Simulation summary

[MACE-MPA-0 (machine-learned potential)] AgPtPd₂O₆ in Cmmm: volume of the conventional unit cell = 240.3 Å³, number of atoms in the cell = 20
[PET-OMAD-S (machine-learned potential)] In4N2PAs in I-4: unit-cell volume (16 atoms) = 325.8 Å³
[DFT-r2SCAN] Pd₃Ni₂Fe₂ in C2/m: unit cell volume (14 atoms) = 183.0 Å³
[DFT-r2SCAN] BiCr₂AgF₈ in I422: cell volume V = 335.7 Å³, number of formula units Z = 2, volume per atom = 13.99 Å³